Simulation summary

r²SCAN+rVV10 run on Li2Rb2Se4U (space group C2/m, #12) finished: energy above hull = 0.0 meV/atom, cohesive energy = 3.97 eV/atom, density = 4.99 g/cm³, formation energy with spin-orbit coupling = -1.553 eV/atom